First-principles data

Compound; Space group; Case; Theory; Remark; Result
SrCa2Se3; Immm; -; r2SCAN+rVV10; -; "electron density of states mass 1.0 m_e; effective density of conduction states at 300 K 2.5e+19 per cm³; distance to the next conduction band 0.64 eV; hole mass 0.77 m_e; hole density of states mass 1.3 m_e; effective density of valence states at 300 K 3.6e+19 per cm³"
orthorhombic Sc₆IrAu₅; Cmmm; -; r²SCAN; -; density 10.6 g/cm³
K3PuCl6; R-3; -; r2SCAN+U; -; "field gradient Vzz (K) -0.65 ×10²¹ V/m²; field gradient's asymmetry (K) 0.14; quadrupole coupling size (K) 0.941 MHz; highest NQR line (K) 0.472 MHz"
In(110) grown on PrHg(100); -; -; r2SCAN+rVV10; -; "work of separation 2.24 J/m²; shortest distance across 3.22 Å; contact potential 0.848 eV"
Li6ZnI8; Fm-3m; -; r2SCAN shifted to the HSE06 gap+SOC; -; "refractive index at long wavelengths 2.06; electronic permittivity 4.25; refractive index at 589 nm 2.13; Abbe number 19; onset of direct absorption at 1 per μm 2.95 eV; calculated onset above band gap 0.15 eV"
rhombohedral CdGaSbTe; R3m; biaxially strained by +2.25% in the (0001) plane, cell otherwise fixed; HSE; -; calculated band gap 0.34 eV
Ge3As2Te6; R3m; electrons; r2SCAN+SOC; The undoped crystal's own electrons and holes change the coefficient by 10 μV/K or more up to 10²⁰ per cm³ at 300 K, up to 10²⁰ at 600 K and up to 10²¹ at 900 K, and the second set's often at heavier doping and lower temperature too. Those values, of which some even have their sign reversed, hang on the overlap, and on giving electrons and holes the same relaxation time. r2SCAN can close a real gap. HSE06 gives these bands no gap; "Seebeck coefficient at 300 K (doping 1e+18 per cm³) 48 μV/K; Seebeck coefficient at 300 K (doping 1e+19 per cm³) 48 μV/K; Seebeck coefficient at 300 K (doping 1e+20 per cm³) 19 μV/K"
orthorhombic CsK₂MgF₅; Immm; -; r²SCAN; -; "energy above hull 5 meV/atom; cohesive energy 4.22 eV/atom; density 3.55 g/cm³"
CrNb2Te6; P-1; -; r2SCAN+rVV10; -; "mean Bader charge (Cr) 0.96 e; mean Bader charge (Nb) 1.24 e; mean Bader charge (Te) -0.57 e"
Pd4PtCu; P2/m; -; r²SCAN; -; states at the Fermi level 1.19 per eV per atom
tetragonal SrNiZnGe₂; I4̄m2; -; r²SCAN; -; "elastic constant (C11) 153 GPa; elastic constant (C12) 34.4 GPa; elastic constant (C13) 51.9 GPa; elastic constant (C33) 126 GPa; elastic constant (C44) 45.8 GPa; elastic constant (C66) 35.7 GPa"
MnCo3Pt4; Pmma; -; r²SCAN; -; "resistivity times mean free path along worst axis 14.3 ×10⁻¹⁶ Ω m²; spin polarisation of current 55 %"